Calculations on F4RbW (space group P4/mbm, #127) with DFT (r2SCAN) yield a total moment μ_tot of 0.00 μB per formula unit.
Calculations on BiCa4Si (space group C2/c, #15) with DFT (r2SCAN) yield a total magnetic moment of 0.35 μB per formula unit.
With DFT (r2SCAN), we obtain for Cd2Cu10Hg3S20Sn5 (space group C2, #5) a total spin moment of 0.00 μB/formula unit.
Calculations on NdCo2Si2 (space group I4/mmm) with DFT (r2SCAN) (remark: 4f moments left out) yield a total moment μ_tot of 0.00 μB per formula unit.
With hybrid DFT (HSE06), we obtain for Cs2F6KTi (space group I4/mmm, #139) a total magnetic moment per formula unit of 1.0 μB.
With r2SCAN+rVV10, we obtain for AlMn2Ni (space group P4/mmm, #123) (remark: the magnetic order is undecided) a M_tot per f.u. of 2.37 Bohr magnetons.
Calculations on Na4Ni7O16 (space group P-1, #2) with DFT (PBEsol) yield a M_tot per f.u. of 0.00 Bohr magnetons.
With r2SCAN+rVV10, we obtain for marcasite FeTe2 (space group Pnnm) a magnetic moment of 0.00 μB/formula unit.